Simulation summary

When Cs$_{3}$TbAc$_{2}$Se$_{6}$ (space group C2/m) is calculated with DFT-HSE06 (remark: 4f levels left out), the calculated least direct gap is 3.20 eV, the calculated band gap with spin-orbit coupling is 2.82 eV and the calculated least direct gap with spin-orbit coupling is 3.07 eV.